DFT results

With DFT-r2SCAN, we obtain for YPd6Au2 in P42/mnm a mean atomic volume of 16.5 Å³/atom.

With DFT-HSE06, we obtain for Ga4Al2N4SbP in Cm (biaxial ε_∥ = -1.5%, (100) plane) an electronic density of states near the Fermi level (within about 0.4 eV) of 0.039 states/eV per atom, a strain energy of 6.737 meV atom⁻¹ and a mean biaxial stress (tension positive) of -5.043 GPa.

With DFT-r2SCAN, we obtain for Th2RuSi3 in Imm2 a mean atomic volume of 20.6 Å³/atom.

With r²SCAN+rVV10, we obtain for Sm3Au3Sb4 in I-43d a shear modulus G of 46.2 GPa, a Young's modulus E of 118 GPa, a Poisson's ratio of 0.28, a density of 10.3 g/cm^3, a K of 89.4 GPa and a universal anisotropy index A^U of 0.01.

With SevenNet-0 (machine-learned potential), we obtain for Ti4RhAu3 in I4/mmm (remark: without LO-TO splitting) a top zone-centre optical mode of 208 cm⁻¹.

With DFT-r2SCAN, we obtain for Cd2GeSe4 in I-4 a calculated smallest direct gap of 1.443 eV.

Calculations on Sc6Pd5Ga in Cmmm with DFT-r2SCAN yield an unscreened free-carrier plasma energy ħω_p of 4.95 eV, an unscreened plasma energy (minimum over polarisation directions) of 4.63 eV, a ħω of the lowest plasmon of 11.93 eV, a localized surface plasmon resonance quality factor −ε_1/ε_2 at 633 nm of 0.65, an α_s (opaque sample) of 40 % and a light transmittance τ_v of a 10 nm layer of 55 %.

Calculations on Sm3SbO7 in Cmcm with DFT-r2SCAN yield a vibrational Helmholtz energy A_vib at 50 K of 60 meV atom⁻¹, a vibrational Helmholtz energy A_vib at 100 K of 58 meV atom⁻¹, a vibrational Helmholtz energy A_vib at 200 K of 47 meV atom⁻¹, a vibrational Helmholtz energy A_vib at 298 K of 29 meV atom⁻¹, a vibrational Helmholtz energy A_vib at 600 K of -66 meV atom⁻¹ and a vibrational Helmholtz energy A_vib at 1000 K of -247 meV atom⁻¹.

With r²SCAN+rVV10, we obtain for C9H11AlN2 in C2/m a V_zz(Al) of -5.25 ×10²¹ V/m², an EFG asymmetry parameter η at the Al site of 0.87, a modulus of the aluminum nuclear quadrupole coupling e²Qq/h of 18.6 MHz and a max. NQR freq. (Al) of 5.03 MHz.

With DFT-HSE06, we obtain for Ba2BiSbO6 in R-3 (biaxial ε_∥ = -1%, (0001) plane) a calculated band gap E_g of 2.86 eV.

Calculations on electrons in CdI2-type platinum dioxide with HSE06 + spin-orbit coupling yield a Seebeck coefficient S at T = 600 K and doping concentration 1e+18 cm⁻³ of -744 uV/K, a Seebeck coefficient S at T = 600 K and doping concentration 1e+19 cm⁻³ of -546 uV/K, a Seebeck coefficient S at T = 600 K and doping concentration 1e+20 cm⁻³ of -350 uV/K and a Seebeck coefficient S at T = 600 K and doping concentration 1e+21 cm⁻³ of -170 uV/K.

With DFT-r2SCAN, we obtain for Pd2InSi in Pmmn an electron occupation of the 4d subshell per palladium atom of 9.3, a band center ε_4d − E_F of occupied Pd states of -4.01 eV, an electron occupation of the 5s subshell per indium atom of 1.2, a band center ε_5s − E_F of occupied In states of -5.52 eV, an electron occupation of the 5p subshell per indium atom of 1.9 and a band center ε_5p − E_F of occupied In states of -3.13 eV.